Crystal; Space group; System; Method; Remark; Result; experimental value
Mn4Co2Po; #63; -; r2SCAN; -; V/N 17 Å³ per atom; -
Ag2HgCdF8; F222; -; r2SCAN; -; "average Bader charge of Ag 1.28 e; average Bader charge of Hg 1.39 e; average Bader charge of Cd 1.55 e; average Bader charge of F -0.69 e"; -
Ba3MgGe2; #72; p-type carriers; r²SCAN+SOC; The undoped crystal's own electrons and holes change the coefficient by 10 μV/K or more up to 10¹⁹ per cm³ at 600 K and up to 10²⁰ at 900 K, and the second set's often at heavier doping and lower temperature too. Those values, of which some even have their sign reversed, hang on the gap, and on giving electrons and holes the same relaxation time. r2SCAN usually makes a gap too narrow. HSE06 gives these bands a gap of 0.46 eV; "Seebeck coefficient S at T = 900 K and doping concentration 1e+18 cm⁻³ -89 uV/K; Seebeck coefficient S at T = 900 K and doping concentration 1e+19 cm⁻³ -41 uV/K; Seebeck coefficient S at T = 900 K and doping concentration 1e+20 cm⁻³ 238 uV/K; Seebeck coefficient S at T = 900 K and doping concentration 1e+21 cm⁻³ 142 uV/K"; -
Ca2PtAu; #38; -; r2SCAN; -; "small-sphere absorption in water over the 400–700 nm range 18 μm²/μm³; small-sphere absorption in water over the 700–1350 nm range 9.7 μm²/μm³"; -
SrCo4Al8; I4/mmm; -; r2SCAN; -; "mean Sr Bader volume 16.1 Å³; mean Co Bader volume 19.8 Å³; mean Al Bader volume 11.9 Å³"; -
L10 FePd; #123; -; r²SCAN+SOC; -; net spin magnetization 1.49 T; FePd (L1_0, P4/mmm): saturation magnetisation = 1.382 T (298 K)
Mg5WIr6; #71; -; r2SCAN; -; "CIE 1976 lightness 78; CIE 1976 a* coordinate -1; CIELAB b* 0.00; CIELAB chroma 2"; -
PbFCl-type BaClF; -; -; vdW-DF-cx; -; calculated electronic band gap 5.3 eV; -